First-principles data

* Sr5Mg4Ga in P4/mmm: DFT (r2SCAN) interband ε2 (0.5 eV) 65, interband ε2 (0.75 eV) 23, interband ε2 (1 eV) 14, interband ε2 (1.25 eV) 13, interband ε2 (1.5 eV) 10, interband ε2 (2 eV) 12
* Hf3Zn3N in Fd-3m, #227, niobium-for-hafnium substitution (Nb_Hf), site fraction 1/12: DFT (PBEsol) density of states within about 0.4 eV of the Fermi level 0.573 states/eV per atom
* Rb2Mg3GeP4 in C222, #21: r²SCAN+rVV10 band centre from the valence band top (filled shells, P 3p) -1.77 eV
* C11H14BrNO3 in P21: r²SCAN+rVV10 energy above hull 271 meV/atom, cohesive energy 4.62 eV/atom, density 1.64 g/cm³
* Mn2Ni9Bi in P4/mmm, #123: DFT (r2SCAN) sizes of spin moments (with spin-orbit coupling, Mn) 3.57 μB, net spin moment (with spin-orbit coupling) 12.24 μB per formula unit
* V2Au3(110) in P4/nmm, #129, 4.6-Å-thick slab: DFT (r2SCAN) (remark: not the ground state; doubtful: the cells may be in different spin or electronic states, so their differences needn't come from the stated change) density of states within about 0.2 eV of the Fermi level 0.640 states/eV per atom, spin polarisation near the Fermi level 7.23 %
* Ca3PdAl3Si2 in P-62m, #189: DFT (r2SCAN) mean interband ε2 from 800 to 2500 nm 19
* Hf2V3Co in R-3m, neutral Hf-on-V antisite, 24-atom cell, from the pure elements: DFT (r2SCAN) formation energy 0.92 eV
* Y2CuB4O10 in P21/c: hybrid DFT (HSE06) computed band gap 3.84 eV
* Ta2NbPt3Al6 in Cmmm: MS2 density of states within about 0.4 eV of the Fermi level 0.444 states/eV per atom
* La2Pd2O5 in P42/m, La on Pd's site: r²SCAN with HSE06 band edges (remark: further charges may be stable) zero phonon line (hole capture at charge 0) 2.08 eV, relaxation energy (hole capture at charge 0) 1.17 eV, emission peak if radiative (hole capture at charge 0) 0.92 eV, emission width at 300 K (hole capture at charge 0) 0.59 eV
* Zn(0001) on Al2O3(11−20) (corundum structure): r²SCAN+rVV10 with HSE06 band edges electron barrier 2.38 eV
* Sc4HfZr3 in C2/m: DFT (r2SCAN) cohesive energy with spin-orbit coupling 4.80 eV/atom
* Ba3Pd4Ag2 in C2/m, #12: DFT (r2SCAN) interband ε2 (0.5 eV) 9.5, interband ε2 (0.75 eV) 10, interband ε2 (1 eV) 9.0, interband ε2 (1.25 eV) 9.6, interband ε2 (1.5 eV) 11, interband ε2 (2 eV) 12
* MnFeSi in P3m1, #156: DFT (r2SCAN) (remark: not the ground state; doubtful) largest spin moment on one atom 2.725 μB
* Mg2Pd2Si in C2/c, #15: DFT (r2SCAN) absorption of a small sphere in water (400 to 700 nm) 18 μm²/μm³, absorption of a small sphere in water (700 to 1350 nm) 4.8 μm²/μm³